Simulation summary

According to r2SCAN, Ca3Ge3Si in C2/m has an interband ε_2 averaged over 800–2500 nm of 23.
At the HSE06 level, Sc2TeO6 in P321 shows a computed band-gap energy of 4.96 eV.
At the vdW-DF2 level, the (110) face of V-Rh-Pd compound V2RhPd2 in I4/mmm (7.6 Å slab) (remark: doubtful: it includes the strain energy of another functional's geometry) shows a surface energy γ of 1.65 J m⁻².
According to r2SCAN, La2Pd3Zn4Sn in P-4m2 has a bulk resistivity times mean free path along the axis where the product is largest of 42.1 ×10⁻¹⁶ Ω m².
At the r2SCAN level, Y3MgAu2 in P4/mmm shows a mean atoms-in-molecules (AIM) charge on Y of 1.53 e, a mean atoms-in-molecules (AIM) charge on Mg of -0.59 e and a mean atoms-in-molecules (AIM) charge on Au of -2.00 e.
According to DD-RSH-CAM, a Te-on-Cd antisite (TeCd) in CdZn3Te4 (cadmium zinc telluride) in P-43m (remark: further charges may be stable) has a charge-state transition level (2+/+) referenced to the VBM of 0.40 eV, a charge-state transition level (2+/+) under the CBM of 2.09 eV, a charge-state transition level (+/0) referenced to the VBM of 0.66 eV, a donor ionization energy (+/0) of 1.83 eV, a charge-state transition level (0/2-) referenced to the VBM of 1.70 eV and a charge-state transition level (0/2-) under the CBM of 0.79 eV.
At the r2SCAN+rVV10 level, C11H7Cl2NS in P21 shows a band gap pressure coefficient of -137 meV/GPa, a computed V(dE_g/dV) of 1.61 eV, a computed dE_g^dir/d ln V of 1.13 eV and a bulk modulus B of 11.7 GPa.
At the r2SCAN level, Pd2Ni2Ti2HfAs4 in Pm shows a V_zz(Hf) of 11.2 ×10²¹ V/m², a η_Q(Hf) of 0.82, a magnitude of C_Q(Hf) of 909 MHz and a Hf NQR frequency ν_NQR (highest line) of 181 MHz.
At the r2SCAN level, calcium ferrite-type Sc2SrO4 shows an electron effective mass of 0.91 m_0.
According to r2SCAN, the (111) face of CdTeO2F2 in Cmcm has a surface energy γ of 0.53 J m⁻².
According to r2SCAN+rVV10, Zr6MoTe2 in P-62m has a volumetric mass density of 7.59 g/cm³, an energy above the convex hull of competing phases of 42 meV atom⁻¹, a cohesive energy E_c of 5.68 eV per atom and a density of states at the Fermi energy of 0.85 per eV per atom.
According to r2SCAN+rVV10 with HSE06 band edges, Mg vacancy in Mg2ZnTe3 in Cc (site 4a at 0 0.08 0, in the growth that favours it most) has a defect formation energy of the +2 charge state for E_F at the valence band edge of 1.57 eV, a defect formation energy of the -1 charge state for E_F at the valence band edge of 2.62 eV and a defect formation energy of the -2 charge state for E_F at the valence band edge of 3.97 eV.
According to r2SCAN, Ga2CuIr2FeTi2 in P-4m2 has a density of states at the Fermi level with spin-orbit coupling of 0.52 per eV per atom.
At the SevenNet-l3i5 (machine-learned potential) level, the Sr-Pd compound SrPd7 in Fm-3m shows a softest optical mode frequency at q = 0 (negative if unstable) of 70.66 1/cm.
According to r2SCAN+rVV10 shifted to the HSE06 gap, C8H8N6NiS2 in P21/c has a n_∞ of 1.83, an electronic part of the relative permittivity (ε_el) of 3.33, a refractive index at a wavelength of 589 nm of 1.87, a long-wavelength Δn of 0.340, a birefringence at a wavelength of 589 nm of 0.371 and an Abbe value of 29.
According to r2SCAN+rVV10, ThK2I4Br2 in C2/m has an electron effective mass of 12.00 m_0.
According to r2SCAN+U, In2Mn3Sb3O14 in C2/m has an elastic stiffness constant C46 of -9.7 GPa.
According to r2SCAN+SOC, holes in Sr2HfZrO6 in Fm-3m has a S at carrier concentration 1e+18 cm⁻³ and T = 900 K of 855 μV K⁻¹, a S at carrier concentration 1e+19 cm⁻³ and T = 900 K of 657 μV K⁻¹, a S at carrier concentration 1e+20 cm⁻³ and T = 900 K of 458 μV K⁻¹ and a S at carrier concentration 1e+21 cm⁻³ and T = 900 K of 262 μV K⁻¹.
At the r2SCAN+rVV10 level, Ge44Ga20Se36 glass (remark: a learned potential made the glass; this method failed its lab check; its conductivities tend to be low) shows an Allen–Feldman κ at 600 K of 0.276 W/(m K).
At the r2SCAN level, Nb4CoGe (niobium cobalt germanide) in P4/mcc shows a volume-normalised absorption cross-section of a small spherical particle in water over 400–700 nm of 10 μm²/μm³ and a volume-normalised absorption cross-section of a small spherical particle in water over 700–1350 nm of 3.6 μm²/μm³.
According to r2SCAN+rVV10, Cs3NpS4 (cesium neptunium sulfide) in Cmmm has a net magnetic moment μ of 0.00 Bohr magnetons per atom.
At the r2SCAN+DMFT at 600 K with a fixed double counting, paramagnetic level, YScV2Ge2 (yttrium scandium vanadium germanide) in I4mm (double counting: fixed, bands: r2scan, kelvin: 600) shows an energy gap from paramagnetic DMFT of 0.0 eV, a DFT+DMFT mass enhancement factor of 1.40, a linear specific-heat coefficient γ (DMFT, per f.u.) of 23.3 mJ/(mol K²), a maximum persistent local magnetic moment along one axis in the paramagnetic state (DMFT) of 0.70 Bohr magnetons and a largest instantaneous local magnetic moment along one axis from DMFT of 2.00 Bohr magnetons.
According to r2SCAN+rVV10 shifted to the HSE06 gap, Ca2SbF in Cmce has a computed onset energy in excess of the band gap E_g of 0.24 eV, a direct-transition absorption onset at α = 10 × 10⁴ cm⁻¹ of 2.59 eV, a direct absorption coefficient at 589 nm of 3.4 per μm and a maximum theoretical PV efficiency for a 0.5-micrometer-thick absorber (direct absorption only) of 23.0 %.
At the r2SCAN level, the La-Au-Sn compound LaAu4Sn12 in Im-3 shows an elastic stiffness constant C11 of 118 GPa, an elastic stiffness constant C12 of 50.0 GPa and an elastic stiffness constant C44 of 24.7 GPa.